DFT results

- La$_2$Hf$_2$O$_5$Te$_2$ (space group I4/mmm, tetragonal), 600 K: r2SCAN+rVV10 median phonon group velocity (heat-carrying modes, minimum-κ direction) 1.9 km/s, median τ of heat-carrying phonons along the direction of lowest κ 22 ps